Computed values

1. I4 In1 Na1 [P21/c, #14]: r2SCAN+rVV10 elastic constant (C46) 0.0 GPa
2. Al2 Ni1 Sc1 [Cmcm, #63]: DFT (r2SCAN) elastic constant (C11) 203 GPa, elastic constant (C12) 67.4 GPa, elastic constant (C13) 97.5 GPa, elastic constant (C22) 188 GPa, elastic constant (C23) 65.0 GPa, elastic constant (C33) 178 GPa
3. C2 K1 N5 O2 [P-1, #2]: DFT (r2SCAN) elastic constant (C11) 24.2 GPa, elastic constant (C12) 14.1 GPa, elastic constant (C13) 11.2 GPa, elastic constant (C22) 37.6 GPa, elastic constant (C23) 11.1 GPa, elastic constant (C33) 38.0 GPa
4. Hf3 N1 Ta3 [Fd-3m, #227]: DFT (r2SCAN) elastic constant (C11) 278 GPa, elastic constant (C12) 121 GPa, elastic constant (C44) 55.4 GPa
5. C8H10BaN4O8 [P-1]: r2SCAN+rVV10 elastic constant (C11) 31.4 GPa, elastic constant (C12) 25.4 GPa, elastic constant (C13) 28.8 GPa, elastic constant (C22) 101 GPa, elastic constant (C23) 37.0 GPa, elastic constant (C33) 70.3 GPa
6. Ba5 In4 [C2/m, #12]: DFT (r2SCAN) elastic constant (C46) 0.5 GPa
7. Cs1 H2 O8 P2 Sc1 [P21/c, #14]: DFT (r2SCAN) elastic constant (C11) 105 GPa, elastic constant (C12) 32.6 GPa, elastic constant (C13) 24.9 GPa, elastic constant (C22) 70.7 GPa, elastic constant (C23) 31.4 GPa, elastic constant (C33) 71.9 GPa
8. Ga4 Pd2 Sr3 [C2/m, #12]: DFT (r2SCAN) elastic constant (C44) 23.5 GPa, elastic constant (C55) 13.4 GPa, elastic constant (C66) 22.0 GPa, elastic constant (C15) -13.9 GPa, elastic constant (C25) -4.9 GPa, elastic constant (C35) -12.5 GPa
9. NiPtSi2 [P21/m]: DFT (r2SCAN) elastic constant (C46) -11.1 GPa
10. Ag2Te4O11 [P-1]: DFT (r2SCAN) elastic constant (C24) 6.5 GPa, elastic constant (C25) -2.0 GPa, elastic constant (C26) -15.1 GPa, elastic constant (C34) -6.4 GPa, elastic constant (C35) 9.4 GPa, elastic constant (C36) 0.4 GPa
11. S24 Ti13 [P-1, #2]: DFT (r2SCAN) elastic constant (C11) 89.1 GPa, elastic constant (C12) 30.3 GPa, elastic constant (C13) 28.9 GPa, elastic constant (C22) 99.9 GPa, elastic constant (C23) 29.3 GPa, elastic constant (C33) 108 GPa
12. Ge5 La8 Sb1 [I-4, #82]: DFT (r2SCAN) elastic constant (C11) 97.2 GPa, elastic constant (C12) 28.3 GPa, elastic constant (C13) 29.6 GPa, elastic constant (C33) 103 GPa, elastic constant (C44) 25.8 GPa, elastic constant (C66) 24.4 GPa
13. SrBiCuTe3 [P21/m]: r2SCAN+rVV10 elastic constant (C46) 0.9 GPa
14. W4B3 [C2/m]: DFT (r2SCAN) elastic constant (C44) 208 GPa, elastic constant (C55) 192 GPa, elastic constant (C66) 184 GPa, elastic constant (C15) -40.9 GPa, elastic constant (C25) 24.1 GPa, elastic constant (C35) -11.4 GPa
15. Na3BiO(OH)4·2H2O [P-1]: r2SCAN+rVV10 elastic constant (C45) 4.1 GPa, elastic constant (C46) 0.4 GPa, elastic constant (C56) -0.9 GPa
16. Ba3 Cr2 O9 Zr1 [C2, #5]: r2SCAN+U elastic constant (C11) 312 GPa, elastic constant (C12) 81.5 GPa, elastic constant (C13) 80.8 GPa, elastic constant (C22) 278 GPa, elastic constant (C23) 72.0 GPa, elastic constant (C33) 308 GPa